Within r²SCAN, La2Ag (I4/mmm) is found to have an E_form of -0.15 eV/atom.
Within r²SCANh, AgCuGa2O4 (P-6m2) (-2.4% biaxial strain in the (0001) plane) is found to have a calculated Eg^dir of 2.630 eV.
RbPrHP3O10 (P-1) was studied in r²SCAN shifted to the HSE06 gap, where its long-wavelength refractive index equals 1.60, its optical dielectric constant equals 2.56, its index of refraction at 589 nm equals 1.61, its optical birefringence (λ → ∞) equals 0.022, its double refraction for 589 nm light equals 0.022 and its νd equals 75.
Within r²SCAN+rVV10, Co(CH4N2S)2(SCN)2 (P-1) is found to have a mass-specific isochoric heat capacity at 298 K of 0.932 J/(g K).